| Crystal | Symmetry | Method | Result |
|---|---|---|---|
| Zr2TiSiO8 | Cmmm, no. 65 | SevenNet-l3i5 (machine-learned potential) | cell volume (Z = 2) 270.7 Å³; volume per atom 11.28 Å³ |
| MgLaYAl | F-43m, no. 216 | DFT (r2SCAN) | cell volume (16 atoms) 433.3 Å³; volume per atom 27.08 Å³ |
| ScVSi2 | Pmn21, no. 31 | PET-OMat-S (machine-learned potential) | cell volume (8 atoms) 123.8 Å³; volume per atom 15.48 Å³ |
| Mn3SiN4 | I-42m, no. 121 | DFT (r2SCAN) | cell volume 173.4 Å³; number of formula units Z 2 |
| Ba5V3O12F apatite | - | DFT (r2SCAN) | cell volume (Z = 2) 744.2 Å³; volume per atom 17.72 Å³ |
| Sc2GeHfO7 | Cm, no. 8 | DFT (r2SCAN) | cell volume 297.4 Å³; number of atoms in the cell 22 |
| molybdenum diboride | Pmmn, no. 59 | DFT (r2SCAN) | cell volume (6 atoms) 57.12 Å³ |
| V5Mn6Ga | Immm, no. 71 | DFT (r2SCAN) | cell volume (24 atoms) 320.6 Å³ |